C24H24N2O2 (space group P-1) | r2SCAN+rVV10 | hull distance 139 meV atom⁻¹ | cohesive energy 5.06 eV per atom | density ρ 1.34 g/cm3
V3AsO9 (space group Cc) | r²SCAN | 3d orbital population per V atom (occupied states) 2.9 | centre of gravity of the occupied V 3d states with respect to the top of the valence band -3.45 eV | 4s orbital population per As atom (occupied states) 1.4 | centre of gravity of the occupied As 4s states with respect to the top of the valence band -6.07 eV | 4p orbital population per As atom (occupied states) 1.5 | centre of gravity of the occupied As 4p states with respect to the top of the valence band -3.61 eV
Ir2HfGa (space group I4/mmm), gap: HSE06 | PBEsol, with independent particles | absorber thickness for OD = 3 at λ = 193 nm 38 nm | refractive index n of the film at 193 nm 1.93 | imaginary part of the film's refractive index at 193 nm 2.74
Pd8CuTe2 (space group Immm) | r²SCAN | PDOS(E_F) of palladium 4d orbitals per eV per atom of Pd 0.31 | PDOS(E_F) of copper 3d orbitals per eV per atom of Cu 0.15 | PDOS(E_F) of tellurium 5s orbitals per eV per atom of Te 0.060 | PDOS(E_F) of tellurium 5p orbitals per eV per atom of Te 0.46
rutile germanium dioxide (space group P4_2/mnm), N–Al complex (NO–AlGe) | HSE06 (remark: Al_Ge–N_O(+3) has rearranged away from the named sites) | metastable transition level ε(+3/+2) measured from the VBM 1.57 eV | metastable transition level ε(+3/+2) measured down from the CBM 2.17 eV
K4AuBr2Cl (space group P2/m) | r²SCAN | lowest zone-center optical phonon frequency (negative if imaginary) 36.01 cm⁻¹ | ⟨ε_∞⟩ 2.711 | n_avg (long-wavelength limit, mean over directions) 1.646
GaSb(110) (F-43m) on top of As2Te3(201) (C2/m) | r2SCAN+rVV10 with HSE06 band edges | VBM of the film relative to the substrate 0.67 eV | CBM of the film relative to the substrate 0.62 eV
Cs2RbV3F12 (space group P-1) | r2SCAN+U | net spin moment 0.33 Bohr magnetons per atom
Ca2PaScP4 (space group P2/m) | r²SCAN | closest Pa–P contact distance 2.72 Å | closest Sc–P contact distance 2.72 Å | closest Ca–P contact distance 2.93 Å
Sr2MnMoO6 (space group P1) | r2SCAN+U | hull distance 23 meV atom⁻¹ | density ρ 5.67 g/cm3 [experimental value: Sr2MnMoO6 ((NH4)3FeF6 type, Fm-3m): density 5.516 g/cm³ (X-ray density)]
CaCuBN (space group P4/nmm) | r²SCAN | hyperbolic window width 0.31 eV | average interband contribution to Im(ε) in the 800–2500 nm range 17
Zr3S2Te4 (space group P3m1) | r2SCAN+rVV10 | density of states within about 0.2 eV of the Fermi energy 0.148 states/eV per atom
Nb2B (space group Cmcm) | r²SCAN | E_form -0.55 eV per atom
omega-zirconium | r2SCAN+D4 | E_form 0.00 eV per atom
Sc6Ni5Cu (space group Cmmm) | r²SCAN | DOS(E_F) 0.66 per eV per atom
Sb2AsSe2 (space group C2/m) | r2SCAN+rVV10 shifted to the HSE06 gap | calculated absorption onset relative to the band gap 0.23 eV | optical absorption edge at 10 μm⁻¹ (direct transitions only) 1.39 eV | α_dir(589 nm) 23 per μm | maximum theoretical PV efficiency for a 0.5-micrometer-thick absorber (direct absorption only) 5.2 %
BaNiNpO6 (space group C2) | r2SCAN+U | closest Ni–O contact distance 1.89 Å | closest Np–O contact distance 1.95 Å | closest Ba–O contact distance 2.65 Å
ScPdNS (space group P4/mmm), on the lattice of ScNiNS | r²SCAN | optical reflectance for 589 nm light 59.42 % | refractive index n (λ = 589 nm) 1.277 | 589 nm extinction coefficient 2.720 | refractive index n (λ = 193 nm) 2.029 | 193 nm extinction coefficient 1.225
MgGeSe2 (space group P-3m1), holes | r2SCAN + SOC (remark: The undoped crystal's own electrons and holes change the coefficient by 10 μV/K or more up to 10¹⁸ per cm³ at 900 K, and the second set's often at heavier doping and lower temperature too. Those values hang on the gap, and on giving electrons and holes the same relaxation time. r2SCAN usually makes a gap too narrow. HSE06 gives these bands a gap of 1.33 eV) | peak τ-scaled power factor σS²/τ at room temperature 16 ×10¹⁰ W/(m K² s) | peak τ-scaled power factor σS²/τ at 600 K 38 ×10¹⁰ W/(m K² s) | peak τ-scaled power factor σS²/τ at 900 K 62 ×10¹⁰ W/(m K² s)
Rh3Ir2Pt4 (space group C2/m) | r²SCAN | calculated electronic band gap E_g with SOC included 0.00 eV
YTi3N5 (space group Pbcm) | r²SCAN | volume per atom 10.7 Å3/atom
LaMg6Cu2 (space group P4/mmm) | r²SCAN | E_form -0.08 eV per atom
amorphous InGaZnO4, interstitial N, mean over sites | HSE06 (remark: this method missed its lab check; a learned potential made the glass; only 2 of 6 sites gave a value) | vertical charge transition level above the VBM, charge -2 to -3 3.70 eV | vertical trap depth below the conduction band edge for q = -2 → -3 -1.06 eV
Heusler Co2NbAl | r²SCAN | DOS(E_F) 0.20 per eV per atom
FeNiCu2 (space group R3m) | r²SCAN | intraband plasma frequency 5.53 eV | rms Fermi velocity ⟨v_F²⟩^(1/2) 4.77 ×10⁵ m/s | product of electrical resistivity ρ and carrier mean free path λ 8.60 ×10⁻¹⁶ Ω m² | ω_p,min 3.42 eV | maximum plasma energy ħω_p 6.32 eV | resistivity × MFP along the best axis 6.86 ×10⁻¹⁶ Ω m²
GaAl3Sb4 (space group P-43m) | r2SCAN and r2SCAN+rVV10 | ε_∞ 11.2 | vibrational part of the static dielectric constant 1.28 | refraction index 3.35 | birefringence 0.000 | normal-incidence reflectivity from ε_∞ 0.291 | electronic contribution to the polarizability 42.8 Å³ per formula unit
Y3Ru4Al12(10-10) slab (space group P6_3/mmc) | RPBE | RPBE-calculated nitrogen adsorption energy ΔE_N* -1.06 eV
Li2Na2ZrS3Se (space group P1) | r²SCAN | density ρ 2.288 g/cm3 | ⟨d_NN⟩ 2.520 Å | lattice parameter b 6.734 Å | lattice parameter c 6.830 Å | d_avg (Li site to first-shell neighbours) 3.292 Å
calcite-type aluminum orthoborate | r²SCAN | density ρ 3.60 g/cm3 | decomposition energy (negative if stable) 2 meV atom⁻¹ | cohesive energy 6.62 eV per atom
BaHfPd2Sb2 (space group P-3m1) | MS-PBEl | density of states within about 0.2 eV of the Fermi energy 0.382 states/eV per atom
AsSeCl (space group P6_3mc) | PET-MAD-S 1.6+D3(BJ) (machine-learned potential) | lowest zone-center optical phonon frequency (negative if imaginary) 28.10 cm⁻¹
InGaTe3 (space group Cmc2_1) | r2SCAN+D3(BJ) | lowest zone-center optical phonon frequency (negative if imaginary) 24.29 cm⁻¹